Calculated properties

[r2SCAN meta-GGA] monoclinic CuCrZrS4 [Cm]: square root of the per-axis mean-square displacement (MSD) of Cu at 298 K = 0.124 Å, square root of the per-axis mean-square displacement (MSD) of Cr at 298 K = 0.082 Å, square root of the per-axis mean-square displacement (MSD) of Zr at 298 K = 0.098 Å, square root of the per-axis mean-square displacement (MSD) of S at 298 K = 0.088 Å
[r²SCAN+rVV10] trigonal AlSiTe3 [P-31m]: square root of the per-axis mean-square displacement (MSD) of Al at 298 K = 0.121 Å, square root of the per-axis mean-square displacement (MSD) of Si at 298 K = 0.108 Å, square root of the per-axis mean-square displacement (MSD) of Te at 298 K = 0.110 Å
[r2SCAN meta-GGA] Nb5N6 [P63/mcm]: square root of the per-axis mean-square displacement (MSD) of Nb at 298 K = 0.053 Å, square root of the per-axis mean-square displacement (MSD) of N at 298 K = 0.060 Å
[r²SCAN+U] AgZnFeF6 [P-31c]: square root of the per-axis mean-square displacement (MSD) of Ag at 298 K = 0.130 Å, square root of the per-axis mean-square displacement (MSD) of Zn at 298 K = 0.122 Å, square root of the per-axis mean-square displacement (MSD) of Fe at 298 K = 0.113 Å, square root of the per-axis mean-square displacement (MSD) of F at 298 K = 0.143 Å
[r2SCAN meta-GGA] rhombohedral La3O3S [R-3]: square root of the per-axis mean-square displacement (MSD) of La at 298 K = 0.072 Å, square root of the per-axis mean-square displacement (MSD) of O at 298 K = 0.089 Å, square root of the per-axis mean-square displacement (MSD) of S at 298 K = 0.085 Å
[r²SCAN+U] grattarolaite (Fe3O3(PO4)) [R3m]: square root of the per-axis mean-square displacement (MSD) of Fe at 298 K = 0.073 Å, square root of the per-axis mean-square displacement (MSD) of P at 298 K = 0.075 Å, square root of the per-axis mean-square displacement (MSD) of O at 298 K = 0.102 Å
[r²SCAN+U] tetragonal NiCoRhO4 [P4122]: square root of the per-axis mean-square displacement (MSD) of Ni at 298 K = 0.066 Å, square root of the per-axis mean-square displacement (MSD) of Co at 298 K = 0.071 Å, square root of the per-axis mean-square displacement (MSD) of Rh at 298 K = 0.056 Å, square root of the per-axis mean-square displacement (MSD) of O at 298 K = 0.075 Å
[r²SCAN+rVV10] orthorhombic Sr3CaS4 [Cmmm]: square root of the per-axis mean-square displacement (MSD) of Sr at 298 K = 0.088 Å, square root of the per-axis mean-square displacement (MSD) of Ca at 298 K = 0.095 Å, square root of the per-axis mean-square displacement (MSD) of S at 298 K = 0.091 Å
[r2SCAN meta-GGA] orthorhombic CuPtPS2 [Cmc21]: square root of the per-axis mean-square displacement (MSD) of Cu at 298 K = 0.098 Å, square root of the per-axis mean-square displacement (MSD) of Pt at 298 K = 0.057 Å, square root of the per-axis mean-square displacement (MSD) of P at 298 K = 0.063 Å, square root of the per-axis mean-square displacement (MSD) of S at 298 K = 0.072 Å
[r2SCAN meta-GGA] tetragonal bismuth copper oxyselenide [P4/nmm]: square root of the per-axis mean-square displacement (MSD) of Bi at 298 K = 0.100 Å, square root of the per-axis mean-square displacement (MSD) of Cu at 298 K = 0.144 Å, square root of the per-axis mean-square displacement (MSD) of O at 298 K = 0.092 Å, square root of the per-axis mean-square displacement (MSD) of Se at 298 K = 0.103 Å
[r2SCAN meta-GGA] CaNi2Si2 [I4/mmm]: square root of the per-axis mean-square displacement (MSD) of Ca at 298 K = 0.079 Å, square root of the per-axis mean-square displacement (MSD) of Ni at 298 K = 0.080 Å, square root of the per-axis mean-square displacement (MSD) of Si at 298 K = 0.078 Å
[r²SCAN+rVV10] Tl2PbZrS4 [C2/c]: square root of the per-axis mean-square displacement (MSD) of Tl at 298 K = 0.152 Å, square root of the per-axis mean-square displacement (MSD) of Pb at 298 K = 0.124 Å, square root of the per-axis mean-square displacement (MSD) of Zr at 298 K = 0.098 Å, square root of the per-axis mean-square displacement (MSD) of S at 298 K = 0.109 Å
[r2SCAN meta-GGA] X1-neodymium monosilicate: square root of the per-axis mean-square displacement (MSD) of Nd at 298 K = 0.069 Å, square root of the per-axis mean-square displacement (MSD) of Si at 298 K = 0.066 Å, square root of the per-axis mean-square displacement (MSD) of O at 298 K = 0.086 Å
[r2SCAN meta-GGA] rhombohedral Ho6WO12 [R-3]: square root of the per-axis mean-square displacement (MSD) of Ho at 298 K = 0.065 Å, square root of the per-axis mean-square displacement (MSD) of W at 298 K = 0.055 Å, square root of the per-axis mean-square displacement (MSD) of O at 298 K = 0.078 Å
[r2SCAN meta-GGA] monoclinic Ca2InSbO6 [P21/c]: square root of the per-axis mean-square displacement (MSD) of Ca at 298 K = 0.082 Å, square root of the per-axis mean-square displacement (MSD) of In at 298 K = 0.061 Å, square root of the per-axis mean-square displacement (MSD) of Sb at 298 K = 0.053 Å, square root of the per-axis mean-square displacement (MSD) of O at 298 K = 0.084 Å
[r²SCAN+U] CsCr(CO3)2 [R-3]: square root of the per-axis mean-square displacement (MSD) of Cs at 298 K = 0.132 Å, square root of the per-axis mean-square displacement (MSD) of Cr at 298 K = 0.078 Å, square root of the per-axis mean-square displacement (MSD) of C at 298 K = 0.084 Å, square root of the per-axis mean-square displacement (MSD) of O at 298 K = 0.101 Å